Simulation summary

CaIr2Zn2B in P4/mmm | r2SCAN meta-GGA | shortest Ir–B bond length 2.06 Å | nearest-neighbour spacing d(Zn–Zn) 2.44 Å | shortest Ca–B bond length 2.81 Å
K$_4$PI in Pnma, no. 62 | r2SCAN+rVV10 | electric field gradient (EFG) V$_{zz}$ at phosphorus nuclei -2.74 ×10²¹ V/m² | EFG asymmetry parameter η at the P site 0.37 | electric field gradient (EFG) V$_{zz}$ at iodine nuclei 2.83 ×10²¹ V/m² | EFG asymmetry parameter η at the I site 0.29 | size of the I NMR quadrupolar coupling C$_Q$ 47.1 MHz | highest I NQR frequency 13.9 MHz
AgScO$_2$(0001) [R-3m] grown on MgPSe$_3$(0001) [R-3] | r2SCAN+rVV10 | W$_{sep}$ 0.82 J m⁻² | minimum atom–atom distance between film and substrate 2.47 Å | interface dipole barrier -0.04 eV
C12H11CuIN3S2 in P-1 | r2SCAN+rVV10 | single-crystal elastic constant C44 7.0 GPa | single-crystal elastic constant C55 7.5 GPa | single-crystal elastic constant C66 5.1 GPa | single-crystal elastic constant C14 0.0 GPa | single-crystal elastic constant C15 4.8 GPa | single-crystal elastic constant C16 2.5 GPa
CaLaRh in P3m1 | r2SCAN+rVV10 | volume-normalised absorption cross-section of a small spherical particle in water over 400–700 nm 22 μm²/μm³ | volume-normalised absorption cross-section of a small spherical particle in water over 700–1350 nm 6.7 μm²/μm³
NdAuSn in P63mc | r2SCAN meta-GGA | 450 nm reflectance 48 % | 550 nm reflectance 59 % | 633 nm reflectance 60 % | 650 nm reflectance 59 %
LiIrS2 in P3m1 | TASK | electron effective mass 0.59 m_0
Zn$_5$GaAl$_2$ in Immm, no. 71 | r2SCAN meta-GGA | D(E$_F$) 0.31 per eV per atom
Sr$_3$LaV$_2$O$_8$ in Amm2, no. 38 | r2SCAN+U | compression modulus 144 GPa
V2WO8 in Cm, holes | r2SCAN + spin-orbit coupling | Seebeck coefficient S at T = 600 K and doping concentration 1e+18 cm⁻³ 747 uV/K | Seebeck coefficient S at T = 600 K and doping concentration 1e+19 cm⁻³ 549 uV/K | Seebeck coefficient S at T = 600 K and doping concentration 1e+20 cm⁻³ 352 uV/K | Seebeck coefficient S at T = 600 K and doping concentration 1e+21 cm⁻³ 170 uV/K
MgVO2 in C2/m | r2SCANh | largest atom-resolved magnetic moment 2.13 Bohr magnetons | spontaneous magnetization 0.00 T
amorphous Ge0.9Si0.1O1.71N0.19 on GaN | r2SCAN with hybrid band edges (remark: a learned potential made the glass) | VBO (barrier for holes from the semiconductor into the insulator) 1.93 eV
DyCr$_2$Ge$_2$ in I4/mmm, no. 139 | r2SCAN meta-GGA | mean Bader basin volume V$_{Bader}$ of Dy 17.1 Å^3 | mean Bader basin volume V$_{Bader}$ of Cr 13.9 Å^3 | mean Bader basin volume V$_{Bader}$ of Ge 22.4 Å^3
Mg$_2$Ir$_5$GaB$_2$ in P4/mbm, no. 127 | r2SCAN meta-GGA | unscreened free-electron (Drude) plasma energy 4.66 eV | lowest bare plasma energy over all polarisations 3.98 eV | solar-weighted absorptance of an optically thick sample 47 % | luminous transmittance of a 10 nm thick film 31 % | absorptive part ε$_2$ of the interband dielectric function averaged from 800 to 2500 nm 24
Ba$_2$PtGe$_3$ in P6/mmm, no. 191, spin-orbit: if heavy | Ziman's formula (on r2SCAN's electron-phonon coupling, with PBEsol's spin-orbit correction) | (1/ρ)(dρ/dT) of the phonon-limited resistivity at 300 K in r2SCAN with any SOC correction 0.350 % per K
Ti$_2$Cr$_3$Si in P6$_3$/mmc, no. 194 | r2SCAN meta-GGA | D(E$_F$) 0.89 per eV per atom
NaCu$_4$As$_2$ in R-3m, no. 166 | r2SCAN meta-GGA | size of the As NMR quadrupolar coupling C$_Q$ 30.8 MHz | highest As NQR frequency 15.4 MHz
amorphous Ge35As33Te32 | r2SCAN+rVV10 (remark: a learned potential made the glass; this method failed its lab check; its conductivities tend to be low) | harmonic (Allen-Feldman) thermal conductivity at 600 K 0.169 W m⁻¹ K⁻¹
La$_2$Rh$_3$IrP$_4$ in P-4m2, no. 115 | r2SCAN meta-GGA | average Bader charge of La 1.58 e | average Bader charge of Rh -0.37 e | average Bader charge of Ir -0.53 e | average Bader charge of P -0.38 e
YMgPd$_5$P$_2$ in P4/mmm, no. 123 | r2SCAN meta-GGA | formation energy -0.90 eV per atom
a-Hf$_{0.74}$Ta$_{0.26}$O$_{2.13}$ | r2SCAN meta-GGA (remark: a learned potential made the glass) | zero-frequency dielectric constant 20.463
manganese bismuth selenide (Bi$_2$MnSe$_4$) in Fd-3m, no. 227 | r2SCAN+rVV10 shifted to the HSE06 gap | refractive index n (λ → ∞) 3.33 | electronic contribution to the dielectric constant 11.1 | optical constant n at 589 nm 4.12 | direct absorption edge (α = 1 μm⁻¹) 2.25 eV | computed onset energy in excess of the band gap E$_g$ 0.47 eV | direct absorption edge (α = 10 μm⁻¹) 2.43 eV
Ta$_2$NiTeSe$_4$ in Cmcm, no. 63 | r2SCAN+rVV10 | centroid of the occupied Te 5p PDOS (E$_F$ = 0) -3.71 eV | Se 4p electron count per atom (filled states) 4.4 | centroid of the occupied Se 4p PDOS (E$_F$ = 0) -3.53 eV
KV$_4$O$_{10}$ in Cmcm, no. 63 | HSE06 hybrid DFT | computed bandgap E$_g$ for a single spin orientation 4.05 eV